crystal; symmetry; case; functional; remark; result
PbS(111) (Fm-3m)/Ag2BaSnS4(100) (I222) interface; -; -; r2SCAN+rVV10 with HSE06 band edges; -; "valence offset (film less substrate) 0.885 eV; conduction offset (film less substrate) 0.00743 eV"
rhombohedral In3GaAlN5; R3m, rhombohedral; -; PBEsol0+SOC; -; calculated band gap 1.9 eV
cubic NbMn; Pm-3m, cubic; -; r2SCAN+DMFT at 600 K with a fixed double counting, paramagnetic, with an assumed rate for phonons; with mostly assumed scattering; "resistivity at 600 K by DMFT 26 μΩ cm; paramagnet's Seebeck coefficient at 600 K by DMFT 5 μV/K"
cubic Zn4B6O12Se; I-43m, cubic; -; r²SCAN; signs depend on the cell's orientation; second-harmonic coefficient (d14) 0.82 pm/V
orthorhombic Mg6Rh5Ga; Immm, orthorhombic; -; r²SCAN; -; "absorption of a small sphere in water (400 to 700 nm) 23 μm²/μm³; absorption of a small sphere in water (700 to 1350 nm) 4.3 μm²/μm³"
orthorhombic rubidium pentasulfide; P212121, orthorhombic; -; r2SCAN and r2SCAN+rVV10; signs depend on the cell's orientation; "Pockels coefficient (r41) 1.45 pm/V; Pockels coefficient (r52) 0.87 pm/V; Pockels coefficient (r63) 0.40 pm/V"
hexagonal Bi3(TeO6)(BO3); P63, hexagonal; evaluated at temperature T = 600 K; r²SCAN; -; "median free path (heat carriers) 15 nm; median speed (heat carriers) 2.0 km/s; median lifetime (heat carriers) 6.7 ps"
rhombohedral Na2Li5Sn4; R-3m, rhombohedral; -; r²SCAN; -; "mean Bader basin volume (Na) 10.3 Å³; mean Bader basin volume (Li) 4.4 Å³; mean Bader basin volume (Sn) 53.2 Å³"
Fr2LiCrCl6; P-3m1; -; HSE06; -; sizes of the largest moments within atomic spheres (Cr) 2.77 μB
monoclinic Sr2PtGe(103) surface; P21/m, monoclinic; Sr2PtGe termination above Sr2PtGe; r²SCAN; -; surface energy 0.8 J/m²
rhombohedral CaMn3(CO3)4; R32, rhombohedral; -; r2SCAN+U; -; "energy above hull 15 meV/atom; density 3.34 g/cm³"
trigonal Ca2Bi2Se5; P-3m1, trigonal; -; r2SCAN+rVV10 and r2SCAN; -; "strongest infrared line 107 cm-1; strongest infrared line's intensity 892 km/mol; total infrared intensity 3265 km/mol; highest polar longitudinal frequency 264 cm-1"